DFT results

FePt₂Ni (P4/mmm, tetragonal) by EAM (force field) → volume of the conventional unit cell (Z = 1) 50.90 Å³
SiOF2 (Pbcm) by r2SCAN+rVV10 → volume of the conventional unit cell (16 atoms) 207.5 Å³, volume per atom 12.97 Å³
K₂SCl₆ (C2/m, monoclinic) by mBEEF → volume of the conventional unit cell (18 atoms) 479.4 Å³
ScAl(BO₃)₂ (R3̄, rhombohedral) by DFT-r2SCAN → volume of the conventional unit cell (hexagonal axes, 30 atoms) 267.6 Å³
Sr2Zn3Ge (Fmmm) by DFT-r2SCAN → volume of the conventional unit cell 1185 Å³, number of atoms in the cell 48
Sr5Nb3VO15 (P3m1) by DFT-HSE06 → volume of the conventional unit cell 310.0 Å³, number of formula units Z 1
Zr3ScCo8Al4 (Pm-3m) by MACE-MPA-0 (machine-learned potential) → volume of the conventional unit cell 219.8 Å³, number of atoms in the cell 16
SrZnSi (P-6m2) by DFT-r2SCAN → volume of the conventional unit cell 71.86 Å³, number of atoms in the cell 3, volume per atom 23.95 Å³
PtV₂₆N₂₇ (P6̄m2, hexagonal) by DFT-r2SCAN → volume of the conventional unit cell 463.9 Å³, number of atoms in the cell 54
Nb₃V₃Sn₂ (R32, rhombohedral) by WC → volume of the conventional unit cell (hexagonal axes) 402.7 Å³, number of atoms in the cell 24
Ta₂Ru₅ (R3̄m, rhombohedral) by DFT-r2SCAN → volume of the conventional unit cell (hexagonal axes) 311.6 Å³, number of atoms in the cell 21, volume per atom 14.84 Å³
Ta₃W₅B₇ (Amm2, orthorhombic) by DFT-r2SCAN → volume of the conventional unit cell 336.3 Å³, number of atoms in the cell 30, volume per atom 11.21 Å³
CsAu2GaAl (P4/nmm) by DFT-r2SCAN → volume of the conventional unit cell 301.2 Å³, number of formula units Z 2, volume per atom 30.12 Å³
Ag2Cu3 (P4/mmm) by MACE-MPA-0 (machine-learned potential) → volume of the conventional unit cell (10 atoms) 144.7 Å³
BeZn₃Te₄ (P4̄3m, cubic) by r2SCAN+D3(BJ)-ATM → volume of the conventional unit cell (8 atoms) 213.0 Å³
NaNbMoO₆ (Ima2, orthorhombic) by r2SCAN+U → volume of the conventional unit cell (Z = 4) 561.2 Å³